DFT results

Mg2La2Sb2C in I4/mmm was studied in r2SCAN meta-GGA, where its volume of the conventional unit cell (Z = 2) equals 353.5 Å³.
Within DFT (PBE), TaSbO$_5$ in I4mm is found to have a volume of the conventional unit cell (Z = 2) of 265.1 Å³.
Sr$_3$CoC$_3$PN$_2$ in Pm was studied in r2SCAN50, where its cell volume V equals 378.5 Å³ and its number of atoms in the cell equals 20.
Within r2SCAN meta-GGA, CoNiPd4 in Amm2 is found to have a conventional cell volume (Z = 2) of 167.1 Å³ and a volume per atom of 13.93 Å³.